First-principles data

Formula	Symmetry	Theory	Result
β-tin silicon	-	HSE12	unit cell volume (4 atoms) 59.91 Å³; volume per atom 14.98 Å³
Cr2Nb5O4	No. 139	DFT-r2SCAN	unit cell volume 274.1 Å³; number of formula units Z 2; volume per atom 12.46 Å³
TiS2 (titanium disulfide)	No. 205	r2SCAN+D3(BJ)	unit cell volume (12 atoms) 212.6 Å³
Sn3S5	P-1	r2SCAN+rVV10	unit cell volume 397.0 Å³; number of atoms in the cell 16
La2NiZn	No. 11	DFT-r2SCAN	unit cell volume (Z = 2) 203.2 Å³
Eu2O6TaTm	No. 12	DFT-r2SCAN	unit cell volume (20 atoms) 274.0 Å³
Ag2Cl6PbSr	No. 148	SCAN+rVV10	unit cell volume (hexagonal axes) 849.3 Å³; number of formula units Z 3
CaBr2·2H2O	Pbcn	r2SCAN+rVV10	unit cell volume 573.8 Å³; number of formula units Z 4
BeBrCl2Cs	No. 9	DFT-r2SCAN	unit cell volume 628.0 Å³; number of atoms in the cell 20
AlO (aluminum monoxide)	No. 139	DFT-r2SCAN	unit cell volume 101.8 Å³; number of formula units Z 4
Al4AuCaGe2	No. 166	DFT-r2SCAN	unit cell volume (hexagonal axes, Z = 3) 485.8 Å³
Cl3CsCu2	No. 63	DFT-PBE	unit cell volume (Z = 4) 680.7 Å³
BaAl2Te4	I422	DFT-PBEsol	unit cell volume 475.8 Å³; number of formula units Z 2
AgMgP	No. 129	DFT-HSE06	unit cell volume (6 atoms) 106.2 Å³
Li2MgNi3H9	P-3m1	DFT-PBEsol	unit cell volume 102.4 Å³; number of atoms in the cell 15
Au6MgPd	No. 187	DFT-r2SCAN	unit cell volume (8 atoms) 136.6 Å³